Computed values

Crystal; Space group; Case; Method; Valence band maximum below the vacuum level [eV]
Na2CdTiO4(100) slab; I-4; 5.1 Å film; LDA; 5.29
AcSCl; F-43m; (110) surface, 22.1 Å film; HISS; 5.95
RbCdInCl6(11-20) slab; P312; 13.3 Å film; r²SCAN; 7.67
defect chalcopyrite HgAl2Te4(100) slab; -; top layer Te, then a half layer of Te and HgAl2, from the bulk band edges; r²SCAN+rVV10; 5.99